Compound, Space group, Case, Functional, Remark, Result, observed
Ag5In2Ga4, C2/m, -, r2SCAN meta-GGA, -, states at the Fermi level per eV per atom of its element (Ag 4d) 0.053; states at the Fermi level per eV per atom of its element (In 5s) 0.10; states at the Fermi level per eV per atom of its element (In 5p) 0.32; states at the Fermi level per eV per atom of its element (Ga 4s) 0.087; states at the Fermi level per eV per atom of its element (Ga 4p) 0.39, -
ZnO2H2(010) [P212121] deposited on MoSe2(0001) [P63/mmc], -, -, r2SCAN+rVV10, -, work of separation 0.329 J/m²; shortest distance across 2.75 Å; interface dipole 0.455 eV, -
Y2InC, P63/mmc, -, r2SCAN meta-GGA, -, reflectance (450 nm) 37 %; reflectance (550 nm) 45 %; reflectance (633 nm) 50 %; reflectance (650 nm) 51 %, -
Y3PdAl3Si2, P-62m, "(10-10) surface, 11.8 Å film", r2SCAN meta-GGA, -, mean distance to the nearest neighbour 2.723 Å; distance between the film's outermost nuclei 10.85 Å; shortest distance between two atoms 2.600 Å, -
BaNiN, Pnma, -, r2SCAN meta-GGA, -, "electrons per atom (filled shells, Ba 5p) 6.0; band centre from the Fermi level (filled shells, Ba 5p) -13.39 eV; electrons per atom (filled shells, Ni 3d) 8.6; band centre from the Fermi level (filled shells, Ni 3d) -2.14 eV; electrons per atom (filled shells, N 2p) 4.4; band centre from the Fermi level (filled shells, N 2p) -3.67 eV", -
Y5SnTe5, C2/m, -, r2SCAN+rVV10, -, "band centre from the Fermi level (filled shells, Te 5s) -12.02 eV; electrons per atom (filled shells, Te 5p) 4.6; band centre from the Fermi level (filled shells, Te 5p) -3.64 eV", -
LaZr4Se8, R-3m, -, r2SCAN+rVV10, -, absorption of a small sphere in water (400 to 700 nm) 16 μm²/μm³; absorption of a small sphere in water (700 to 1350 nm) 11 μm²/μm³, -
Y3BiMgSe3, Pm-3m, -, r2SCAN+rVV10, -, ratio of the second-greatest to the greatest of the three principal plasma energies 1; share of sunlight that a flat surface absorbs 58 %; transmittance of daylight through a film 200 nm thick 9 %; plasmonic quality −ε1/ε2 at 555 nm 0.00; reflectance at 555 nm 10 %; contrast of the reflectance between polarisations at 555 nm 0 points, -
RbBi3S5, Pnma, -, HSE06 hybrid DFT, -, computed band gap 2.00 eV, -
ScCo4Al8, I4/mmm, "point defect Co_Al[0] (next to 6 Al and 4 Co), 26-atom host supercell", GGA-PBEsol, doubtful: it relaxed to a cell whose proportions differ from the given one's by over 8%, density of states within about 0.4 eV of the Fermi level 0.797 states/eV per atom, -
CsCuAlF6, C2, -, SevenNet-0 (machine-learned potential), -, formation energy -2.71 eV per atom, -
beta-PtO2, Pnnm, interstitial Cu, r2SCAN with HSE06 band edges, -, transition level above valence band (+2/+1) 1.05 eV; transition level below conduction band (+2/+1) 0.99 eV; transition level above valence band (+1/0) 1.89 eV; transition level below conduction band (+1/0) 0.15 eV, -
CuCrVSe4, Imma, -, r2SCAN+rVV10, -, largest atomic moment 2.89 μB; magnetisation 0.35 T; size of the spin polarisation at Fermi level 60 %; lead of parallel spins over the best other order 40 meV per magnetic atom, -
ScCo5P2, Immm, -, r2SCAN meta-GGA, -, states at the Fermi level per eV per atom of its element (Sc 3d) 0.35; states at the Fermi level per eV per atom of its element (Co 3d) 0.67; states at the Fermi level per eV per atom of its element (P 3p) 0.13, -
Ta2TiSi3C6, P3m1, +2.4% shear strain between [0001] and [11-20], r2SCAN meta-GGA, -, lowest optical phonon at the zone centre (negative if imaginary) 50.17 cm⁻¹, -
Ba3MgO, Pm-3m, -, SOGGA, without LO-TO splitting, highest zone-center phonon 144 cm⁻¹, -
HfTi2C, Cmmm, -, r2SCAN meta-GGA, -, shear modulus 76 GPa; Young's modulus 194 GPa, -
La4Ir2In5, P2/m, -, r2SCAN meta-GGA, -, states at the Fermi level 0.59 per eV per atom, -
YCuSe2, C2/m, point defect Se_i, r2SCAN with HSE06 band edges, further charges may be stable, transition level above valence band (0/-1) 1.67 eV; transition level below conduction band (0/-1) 0.30 eV; transition level above valence band (-1/-2) 1.86 eV; transition level below conduction band (-1/-2) 0.11 eV, -
Cu2ScGaO4, P-3m1, "point defect H_i, at the chemical potential limit most favorable to the defect", r2SCAN with HSE06 band edges, -, formation energy with Fermi level in mid gap 1.71 eV, -
K3Sb2(NO3)2F7, C2/m, n-type carriers, HSE06 + SOC, -, Seebeck coefficient at 900 K (doping 1e+18 per cm³) -736 μV/K; Seebeck coefficient at 900 K (doping 1e+19 per cm³) -538 μV/K; Seebeck coefficient at 900 K (doping 1e+20 per cm³) -338 μV/K; Seebeck coefficient at 900 K (doping 1e+21 per cm³) -127 μV/K, -
Sr10(PO4)6S, P-3, n-type carriers, HSE06 + SOC, -, Seebeck coefficient at 900 K (doping 1e+18 per cm³) -624 μV/K; Seebeck coefficient at 900 K (doping 1e+19 per cm³) -426 μV/K; Seebeck coefficient at 900 K (doping 1e+20 per cm³) -234 μV/K; Seebeck coefficient at 900 K (doping 1e+21 per cm³) -66 μV/K, -
Y2CuAgSe4, C2/m, "C2/m ordering, 0% unlike pairs", MACE-MPA-0 (machine-learned potential), -, volume 25.3 Å³ per atom, -
MgZn2Se3, Cc, "bands: hse06, direction: fastest, kelvin: 300, field: 100, length: 50, height: 0.9", "ensemble Monte Carlo (on r2SCAN's valleys corrected by HSE06, with an input set by hand)", with an input chosen by hand, maximum drift velocity of electrons 1.76 10⁷ cm/s; field at which electrons reach 90% of their maximum velocity 33 kV/cm; field at the electrons' peak velocity 43 kV/cm; fall of the electrons' velocity between the field of its maximum and twice that field 34 %; drift velocity of electrons at 100 kV/cm 1.06 10⁷ cm/s; mean energy of electrons at 100 kV/cm 0.834 eV, -
LaPtGa2, Cmcm, -, r2SCAN meta-GGA, -, colour CIELAB (L*) 73; colour CIELAB (a*) 0.00; colour CIELAB (b*) -2; colour CIELAB (C*) 2, -
CoBe3, I4/mmm, -, r2SCAN meta-GGA, -, absorption of a small sphere in water (400 to 700 nm) 13 μm²/μm³; absorption of a small sphere in water (700 to 1350 nm) 5.8 μm²/μm³, -
FrCoTaO2F4, C2, -, r2SCAN+U shifted to the HSE06 gap, -, refractive index at 589 nm (at 59° from a) 1.68; refractive index at 589 nm (along b) 1.70; refractive index at 589 nm (at 14° from c) 1.78, -
orthorhombic CuGeO3, Pmma, -, r2SCAN+rVV10, -, shear modulus 33.6 GPa; Young's modulus 85.8 GPa; Poisson ratio 0.27; density 5.23 g/cm³; hydrostatic bulk modulus 48.2 GPa; universal anisotropy index 4.9, "density 5.11 g/cm³, bulk modulus 39.5 GPa (orthorhombic, hydrostatic pressure medium, high-pressure X-ray diffraction)"
MgCuP, Pnma, "point defect P_i, at the chemical potential limit most favorable to the defect", r2SCAN with HSE06 band edges, -, formation energy with Fermi level at valence band top (charge +1) 3.48 eV; formation energy with Fermi level at valence band top (charge 0) 3.31 eV; formation energy with Fermi level at valence band top (charge -1) 3.32 eV, -
NiSbS, P213, -, r2SCAN meta-GGA, -, bulk modulus 102 GPa, -
HfCrSi, Pnma, -, r2SCAN meta-GGA, -, highest phonon frequency 392 cm-1; mean phonon frequency 225 cm-1; Debye temperature of the mean phonon frequency 432 K; widest phonon gap 48 cm-1; zero point energy 41.9 meV/atom; isochoric specific heat at 298 K 0.258 J/(g K), -
PbGeI4, C2/m, -, TM, -, computed band gap 2.16 eV, -